Formula; Symmetry; Functional; Remark; Result
tetragonal AgZn2GaO4; I-42m; r2SCAN + SOC; The undoped crystal's own electrons and holes change the coefficient by 10 μV/K or more up to 10¹⁹ per cm³ at 600 K and up to 10²⁰ at 900 K, and the second set's often at heavier doping and lower temperature too. Those values, of which some even have their sign reversed, hang on the gap, and on giving electrons and holes the same relaxation time. r2SCAN usually makes a gap too narrow. HSE06 gives these bands a gap of 1.60 eV; "undoped Seebeck coefficient (a, 300 K) -575 μV/K; undoped Seebeck coefficient (a, 600 K) -277 μV/K; undoped Seebeck coefficient (a, 900 K) -191 μV/K; undoped Seebeck coefficient (c, 300 K) -665 μV/K; undoped Seebeck coefficient (c, 600 K) -323 μV/K; undoped Seebeck coefficient (c, 900 K) -224 μV/K"
tetragonal LaBiO2Te; I4mm; HSE06 + SOC; -; "undoped Seebeck coefficient (a, 600 K) -231 μV/K; undoped Seebeck coefficient (a, 900 K) -49 μV/K; undoped Seebeck coefficient (c, 600 K) -865 μV/K; undoped Seebeck coefficient (c, 900 K) -685 μV/K"
tetragonal K2Mg5Sn3; I4/mmm; r2SCAN + SOC; The undoped crystal's own electrons and holes change the coefficient by 10 μV/K or more up to 10²¹ per cm³ at 300 K, up to 10²¹ at 600 K and up to 10²¹ at 900 K, and the second set's often at heavier doping and lower temperature too. Those values, of which some even have their sign reversed, hang on the overlap, and on giving electrons and holes the same relaxation time. r2SCAN can close a real gap. HSE06 gives these bands no gap; "undoped Seebeck coefficient (600 K) -29 μV/K; undoped Seebeck coefficient (900 K) -46 μV/K"
orthorhombic YNbPd2Sn2; Pmn21; r2SCAN + SOC; The undoped crystal's own electrons and holes change the coefficient by 10 μV/K or more up to 10¹⁹ per cm³ at 600 K and up to 10²⁰ at 900 K, and the second set's often at heavier doping and lower temperature too. Those values, of which some even have their sign reversed, hang on the gap, and on giving electrons and holes the same relaxation time. HSE06 gives these bands a gap of 0.54 eV; "undoped Seebeck coefficient (a, 300 K) -212 μV/K; undoped Seebeck coefficient (a, 600 K) -76 μV/K; undoped Seebeck coefficient (a, 900 K) -43 μV/K; undoped Seebeck coefficient (b, 300 K) 276 μV/K; undoped Seebeck coefficient (b, 600 K) 80 μV/K; undoped Seebeck coefficient (b, 900 K) 29 μV/K"
TmMgSn; I4/mmm; hybrid DFT (HSE06); -; "undoped Seebeck coefficient (300 K) 1 μV/K; undoped Seebeck coefficient (600 K) -1 μV/K; undoped Seebeck coefficient (900 K) -1 μV/K"
trigonal YbMg2Bi2; P-3m1; r2SCAN + SOC; "The undoped crystal's own electrons and holes change the coefficient by 10 μV/K or more up to 10²¹ per cm³ at 300 K, up to 10²¹ at 600 K and up to 10²¹ at 900 K, and the second set's often at heavier doping and lower temperature too. Those values, of which some even have their sign reversed, hang on the overlap, and on giving electrons and holes the same relaxation time. r2SCAN can close a real gap; The holes are so heavy that they may hop rather than move in bands, which the calculation assumes"; "undoped Seebeck coefficient (300 K) -65 μV/K; undoped Seebeck coefficient (600 K) -86 μV/K; undoped Seebeck coefficient (900 K) -93 μV/K"
tetragonal Nd2Ti2O5S2; I4/mmm; r2SCAN + SOC; The undoped crystal's own electrons and holes change the coefficient by 10 μV/K or more up to 10¹⁸ per cm³ at 900 K, and the second set's often at heavier doping and lower temperature too. Those values hang on the gap, and on giving electrons and holes the same relaxation time. r2SCAN usually makes a gap too narrow. In the DFT code and without spin-orbit coupling, HSE06 gives these bands a gap of 2.02 eV; "undoped Seebeck coefficient (600 K) 12 μV/K; undoped Seebeck coefficient (900 K) -62 μV/K"
Fe3C-type Pd3Si; -; r2SCAN + SOC; The undoped crystal's own electrons and holes change the coefficient by 10 μV/K or more up to 10²¹ per cm³ at 300 K, up to 10²¹ at 600 K and up to 10²¹ at 900 K, and the second set's often at heavier doping and lower temperature too. Those values, of which some even have their sign reversed, hang on the overlap, and on giving electrons and holes the same relaxation time; "undoped Seebeck coefficient (c, 300 K) -10 μV/K; undoped Seebeck coefficient (c, 600 K) -5 μV/K; undoped Seebeck coefficient (c, 900 K) 1 μV/K"
monoclinic Cu2MgSiTe3S; Cm; HSE06 + SOC; -; undoped Seebeck coefficient (900 K) -180 μV/K
triclinic Pb2Se5; P1; HSE06 + SOC; -; "undoped Seebeck coefficient (best conducting, 300 K) -656 μV/K; undoped Seebeck coefficient (best conducting, 600 K) -445 μV/K; undoped Seebeck coefficient (best conducting, 900 K) -356 μV/K; undoped Seebeck coefficient (second, 300 K) 594 μV/K; undoped Seebeck coefficient (second, 600 K) 97 μV/K; undoped Seebeck coefficient (second, 900 K) 184 μV/K"
orthorhombic BaYCuTe2S; Cmcm; HSE06 + SOC; -; "undoped Seebeck coefficient (a, 600 K) -145 μV/K; undoped Seebeck coefficient (a, 900 K) -119 μV/K; undoped Seebeck coefficient (b, 600 K) -63 μV/K; undoped Seebeck coefficient (b, 900 K) -23 μV/K; undoped Seebeck coefficient (c, 600 K) -452 μV/K; undoped Seebeck coefficient (c, 900 K) -366 μV/K"
chalcopyrite AgInSe2; I-42d; HSE06 + SOC; -; "undoped Seebeck coefficient (a, 600 K) -572 μV/K; undoped Seebeck coefficient (a, 900 K) -383 μV/K; undoped Seebeck coefficient (c, 600 K) -530 μV/K; undoped Seebeck coefficient (c, 900 K) -370 μV/K"
monoclinic Sr2Sb2O2Se3; C2/m; HSE06 + SOC; -; "undoped Seebeck coefficient (600 K) -56 μV/K; undoped Seebeck coefficient (900 K) 0 μV/K"
tetragonal Ru2Ge3; -; HSE06 + SOC; -; "undoped Seebeck coefficient (a, 600 K) 361 μV/K; undoped Seebeck coefficient (a, 900 K) 232 μV/K; undoped Seebeck coefficient (c, 600 K) 627 μV/K; undoped Seebeck coefficient (c, 900 K) 414 μV/K"
InCl; Cmcm; r2SCAN + SOC; -; "undoped Seebeck coefficient (a, 600 K) -8 μV/K; undoped Seebeck coefficient (a, 900 K) -34 μV/K; undoped Seebeck coefficient (b, 600 K) -880 μV/K; undoped Seebeck coefficient (b, 900 K) -691 μV/K; undoped Seebeck coefficient (c, 600 K) 263 μV/K; undoped Seebeck coefficient (c, 900 K) 156 μV/K"
Ag3NSeO3; R3c; r2SCAN + SOC; The undoped crystal's own electrons and holes change the coefficient by 10 μV/K or more up to 10¹⁹ per cm³ at 900 K, and the second set's often at heavier doping and lower temperature too. Those values, of which some even have their sign reversed, hang on the gap, and on giving electrons and holes the same relaxation time. r2SCAN usually makes a gap too narrow. HSE06 gives these bands a gap of 1.84 eV; "undoped Seebeck coefficient (600 K) -573 μV/K; undoped Seebeck coefficient (900 K) -417 μV/K"
trigonal AgScSe2; P-3m1; HSE06 + SOC; -; undoped Seebeck coefficient (900 K) 196 μV/K
Sr2MgAsP; Cmc21; HSE06 + SOC; -; undoped Seebeck coefficient (900 K) -443 μV/K
hexagonal TbAgPb; P63mc; r2SCAN + SOC; The undoped crystal's own electrons and holes change the coefficient by 10 μV/K or more up to 10²⁰ per cm³ at 300 K, up to 10²⁰ at 600 K and up to 10²¹ at 900 K, and the second set's often at heavier doping and lower temperature too. Those values, of which some even have their sign reversed, hang on the overlap, and on giving electrons and holes the same relaxation time. r2SCAN can close a real gap. In the DFT code and without spin-orbit coupling, HSE06 gives these bands no gap; "undoped Seebeck coefficient (300 K) -16 μV/K; undoped Seebeck coefficient (600 K) -28 μV/K; undoped Seebeck coefficient (900 K) -33 μV/K"
orthorhombic Ba3MgGe2; Ibam; r2SCAN + SOC; The undoped crystal's own electrons and holes change the coefficient by 10 μV/K or more up to 10¹⁹ per cm³ at 600 K and up to 10²⁰ at 900 K, and the second set's often at heavier doping and lower temperature too. Those values, of which some even have their sign reversed, hang on the gap, and on giving electrons and holes the same relaxation time. r2SCAN usually makes a gap too narrow. HSE06 gives these bands a gap of 0.46 eV; "undoped Seebeck coefficient (c, 300 K) -160 μV/K; undoped Seebeck coefficient (c, 600 K) -80 μV/K; undoped Seebeck coefficient (c, 900 K) -53 μV/K"
orthorhombic BaCaPb; Pnma; r2SCAN + SOC; The undoped crystal's own electrons and holes change the coefficient by 10 μV/K or more up to 10¹⁹ per cm³ at 600 K and up to 10²⁰ at 900 K, and the second set's often at heavier doping and lower temperature too. Those values, of which some even have their sign reversed, hang on the gap, and on giving electrons and holes the same relaxation time. r2SCAN usually makes a gap too narrow; "undoped Seebeck coefficient (300 K) -200 μV/K; undoped Seebeck coefficient (600 K) -129 μV/K; undoped Seebeck coefficient (900 K) -99 μV/K"
orthorhombic Ba2PdH4; Pnma; r2SCAN + SOC; -; undoped Seebeck coefficient (900 K) -474 μV/K
monoclinic BaP2; P21/c; HSE06 + SOC; -; "undoped Seebeck coefficient (best conducting, 600 K) -471 μV/K; undoped Seebeck coefficient (best conducting, 900 K) -283 μV/K; undoped Seebeck coefficient (second, 600 K) -446 μV/K; undoped Seebeck coefficient (second, 900 K) -346 μV/K; undoped Seebeck coefficient (third, 600 K) -133 μV/K; undoped Seebeck coefficient (third, 900 K) -137 μV/K"
tetragonal Cu3NbO4; I-42m; HSE06 + SOC; -; "undoped Seebeck coefficient (a, 900 K) -692 μV/K; undoped Seebeck coefficient (c, 900 K) -626 μV/K"
InS; I4/mmm; r2SCAN + SOC; The undoped crystal's own electrons and holes change the coefficient by 10 μV/K or more up to 10¹⁹ per cm³ at 600 K and up to 10²⁰ at 900 K, and the second set's often at heavier doping and lower temperature too. Those values, of which some even have their sign reversed, hang on the gap, and on giving electrons and holes the same relaxation time. r2SCAN usually makes a gap too narrow. HSE06 gives these bands a gap of 0.63 eV; "undoped Seebeck coefficient (300 K) 50 μV/K; undoped Seebeck coefficient (600 K) 8 μV/K; undoped Seebeck coefficient (900 K) -12 μV/K"
hexagonal DyCuGe; P63mc; r2SCAN + SOC; The undoped crystal's own electrons and holes change the coefficient by 10 μV/K or more up to 10²¹ per cm³ at 300 K, up to 10²¹ at 600 K and up to 10²¹ at 900 K, and the second set's often at heavier doping and lower temperature too. Those values, of which some even have their sign reversed, hang on the overlap, and on giving electrons and holes the same relaxation time. r2SCAN can close a real gap. In the DFT code and without spin-orbit coupling, HSE06 gives these bands no gap; "undoped Seebeck coefficient (300 K) -17 μV/K; undoped Seebeck coefficient (600 K) -27 μV/K; undoped Seebeck coefficient (900 K) -29 μV/K"
tetragonal Al2Te5; I4/m; r2SCAN + SOC; The undoped crystal's own electrons and holes change the coefficient by 10 μV/K or more up to 10¹⁸ per cm³ at 900 K, and the second set's often at heavier doping and lower temperature too. Those values hang on the gap, and on giving electrons and holes the same relaxation time. r2SCAN usually makes a gap too narrow. HSE06 gives these bands a gap of 1.58 eV; "undoped Seebeck coefficient (a, 900 K) 50 μV/K; undoped Seebeck coefficient (c, 900 K) -401 μV/K"